Formula  Symmetry  System  Method  Remark  Result
tetragonal Zr5Co4Pt  P4/mmm  -  r²SCAN  -  unscreened plasma frequency 3.62 eV; Fermi velocity vF (rms) 3.31 ×10⁵ m/s; product of electrical resistivity ρ and carrier mean free path λ 13.9 ×10⁻¹⁶ Ω m²; plasma frequency along the direction where it is lowest 2.04 eV; ωp,max 4.19 eV; ρ0λ along the best axis 10.4 ×10⁻¹⁶ Ω m²
rhombohedral Sc3InS6  R3  for T = 300 K  r²SCAN  -  size of cubic forces relative to harmonic forces in per cent for classical thermal motion 19; percentage contribution of four-phonon processes to the scattering of heat-carrying phonons 6; percentage contribution of tunneling to thermal conductivity 10
tetragonal Ce2Ni5C3  P4/mbm  -  r²SCAN  metallic, and in good metals electrons carry most of the heat  bulk-to-shear modulus ratio 2.76; longitudinal elastic wave velocity (vl) 5.44 km s⁻¹; shear wave velocity 2.69 km s⁻¹; mean sound speed 3.02 km s⁻¹; Debye temperature (ΘD) 378 K; minimum phonon thermal conductivity 1.1 W/m-K
tetragonal La2Zn2AsSbO2  P4mm  -  MACE-MPA-0 (machine-learned potential)  -  elastic stiffness coefficient c44 25.41 GPa; Poisson's ratio νH in the Hill approximation 0.316; longitudinal wave velocity of the polycrystalline aggregate 4.068 km s⁻¹; transverse wave speed cT in a polycrystalline solid 2.111 km s⁻¹; elastic-constant Debye temperature TD 258.0 K
cubic Sc6Os7Al16  Fm-3m  -  r²SCAN  -  imaginary dielectric function ε2 (interband only) at 0.5 eV 41; imaginary dielectric function ε2 (interband only) at 0.75 eV 51; imaginary dielectric function ε2 (interband only) at 1 eV 38; imaginary dielectric function ε2 (interband only) at 1.25 eV 36; imaginary dielectric function ε2 (interband only) at 1.5 eV 28; imaginary dielectric function ε2 (interband only) at 2 eV 16
orthorhombic dicobalt carbide (Co2C)  Pnnm  -  GGA-PBEsol  without LO-TO splitting  highest-frequency Γ mode without LO–TO splitting 710 1/cm
tetragonal CaNi4As3  P4/mmm  -  r²SCAN  -  temperature coefficient of resistance (TCR) at 300 K 0.35 % per K; resistivity ρ at T = 77 K 6.6 μΩ-cm; ρ_wire (8 nm, 300 K, best of three axes) 40 μΩ-cm; current-weighted MFP at 300 K 3.4 nm; Drude scattering time τ at 300 K 7.0 fs; electronic thermal conductivity from the Wiedemann–Franz law at 300 K 21 W/m-K
trigonal CuScTiBSe2  P3m1  spin-orbit: if heavy  isotropic Eliashberg theory in r2SCAN  -  Tc (iso. Eliashberg, r2SCAN, incl. any SOC correction) 0.1 K
tetragonal Li2InGaSe4  I-4  +1% uniaxial strain parallel to [001]  GGA-PBEsol  -  min. optical phonon freq. at Γ (imag. as negative) 61.41 1/cm; direction-averaged optical dielectric constant 6.050; direction-averaged n(0) 2.460; ne − no 0.099
monoclinic C9H9F3N2O3S  P21  -  r2SCAN+rVV10  -  avg. Bader vol. (C) 6.9 Å3; avg. Bader vol. (H) 5.1 Å3; avg. Bader vol. (O) 17.1 Å3; avg. Bader vol. (N) 12.3 Å3; avg. Bader vol. (S) 26.4 Å3; avg. Bader vol. (F) 14.6 Å3
Ti2VNi  P4/mmm  -  r²SCAN  -  hyperbolic spectral bandwidth Δ(ħω) 0.00 eV; mean ε2 over 800–2500 nm (interband only, no Drude term) 42
monoclinic Li4Cu3Cr3Sb2O16  Cm  -  r2SCAN+U  -  DOS(EF) 0.10 per eV per atom
hexagonal LaNi2  P6/mmm  -  r²SCAN  -  G 27.3 GPa; modulus of elasticity in tension 74.5 GPa; Poisson's ratio σ 0.36; mass density 7.41 g/cm3; hydrostatic bulk modulus 90.2 GPa; elastic anisotropy index Aᵁ 0.17
orthorhombic Ti6Ir5 (010)  Cmmm  6.3-Å-thick slab  r²SCAN  -  average nearest-neighbor distance 2.578 Å; height difference between the highest and lowest nuclei in the film 4.407 Å; smallest interatomic separation 2.490 Å
tetragonal CuCd2GaS4  I-4  -  HSE  -  min. optical phonon freq. at Γ (imag. as negative) 64.60 1/cm
monoclinic Ni6Cu4AlGa  C2/m  -  r²SCAN  doubtful: it includes the strain energy of another functional's geometry  formation enthalpy -0.19 eV per atom